First-principles data

DFT-r2SCAN gives tetragonal Fe2 Pt9 Ta1 in No. 123 a computed VBM–CBM gap of 0.00 eV.

DFT-HSE06 predicts that monoclinic As1 Sb1 Sr1 in No. 8 has a computed VBM–CBM gap of 0.00 eV.

DFT-HSE06 predicts that MgZnBiSbN4 in Pc (+2% biaxial strain in the (001) plane, other dimensions held) has a computed VBM–CBM gap of 1.69 eV.

DFT-r2SCAN predicts that cubic Cd3 Se4 Zn1 in No. 215 has a computed VBM–CBM gap of 1.18 eV.

DFT-HSE06 predicts that monoclinic C₄H₁₂N₆ in No. 14 has a computed VBM–CBM gap of 5.94 eV.

DFT-r2SCAN predicts that orthorhombic Cu1 Mn3 V4 in No. 51 has a computed VBM–CBM gap of 0.00 eV.

DFT-HSE06 predicts that monoclinic Co5 Ir3 Nb4 in No. 10 has a computed VBM–CBM gap of 0.00 eV.

DFT-HSE06 predicts that orthorhombic Ag2 As1 S4 Tl1 in No. 23 has a computed VBM–CBM gap of 1.67 eV.

DFT-HSE06 gives monoclinic In2 Ni4 Sb2 Ti3 Zr1 in No. 5 a computed VBM–CBM gap of 0.58 eV.

DFT-HSE06 predicts that La2YB10O19 in C2 has a computed VBM–CBM gap of 0.36 eV.

DD-r2SCANH with spin-orbit coupling gives scheelite-type AgTcO4 in I41/a a computed VBM–CBM gap of 3.16 eV.

DFT-HSE06 gives orthorhombic Al1 F6 Fr1 Ni1 in No. 74 a computed VBM–CBM gap of 6.38 eV.

r2SCAN+SOC gives orthorhombic Au1 La1 Zn1 in No. 62 a computed VBM–CBM gap of 0.00 eV.

DFT-HSE06 gives Hf3N2 in P-3m1 a computed VBM–CBM gap of 0.00 eV.

DFT-HSE06 gives hexagonal Bi3 Ca1 Li3 Sr2 in No. 193 a computed VBM–CBM gap of 1.01 eV.

DFT-HSE06 gives monoclinic As4 Ca1 Sr2 U1 in No. 10 a computed VBM–CBM gap of 0.00 eV.

DFT-HSE06 gives triclinic F9 K1 Te2 in No. 2 a computed VBM–CBM gap of 6.14 eV.

DFT-HSE06 predicts that LiTl2MoF6 in Fm-3m has a computed VBM–CBM gap of 3.46 eV.

DFT-HSE06 predicts that rhombohedral Au2 Pt1 in No. 166 has a computed VBM–CBM gap of 0.00 eV.

DFT-r2SCAN gives orthorhombic Ca2 In3 Ni1 in No. 25 a computed VBM–CBM gap of 0.00 eV.

DFT-r2SCAN predicts that LaIn5 in Cmmm has a computed VBM–CBM gap of 0.00 eV.

HISS predicts that tetragonal Ag1 Ni5 Se1 in No. 123 (at the lattice parameters of Pd₅AgSe) has a computed VBM–CBM gap of 0.00 eV.

HLE17 gives tetragonal Hg2 Pb1 Se1 Te2 in No. 139 a computed VBM–CBM gap of 0.00 eV.

DFT-HSE06 predicts that trigonal Cu5 In4 Pt1 in No. 156 has a computed VBM–CBM gap of 0.00 eV.

DFT-r2SCAN gives monoclinic Ag5 Ca4 Pd2 in No. 10 a computed VBM–CBM gap of 0.00 eV.

DFT-HSE06 predicts that orthorhombic Ba1 Ga2 O3 S1 in No. 44 has a computed VBM–CBM gap of 4.38 eV.

DFT-HSE06 gives tetragonal Br4 Pb1 Zn1 in No. 141 a computed VBM–CBM gap of 4.23 eV.

DFT-HSE06 gives monoclinic As1 Bi2 P1 Sr6 in No. 14 a computed VBM–CBM gap of 1.13 eV.

DFT-HSE06 gives tetragonal Ag4 Sc5 Tl1 in No. 123 a computed VBM–CBM gap of 0.00 eV.

DFT-PBEsol gives cubic platinum diselenide in No. 227 a computed VBM–CBM gap of 0.72 eV. As measured, PtSe2 (1T, P-3m1) has a band gap of 0.62 eV (film, bilayer, scanning tunneling spectroscopy).

HSE06@PBE predicts that monoclinic Bi4 Pb4 Se5 Te5 in No. 6 ((001) in-plane biaxial strain of +1.6%) has a computed VBM–CBM gap of 0.94 eV.

DFT-PBEsol gives Ga6AlAsSb6 in Imm2 (+1% uniaxial strain along [100], other dimensions held) a computed VBM–CBM gap of 0.15 eV.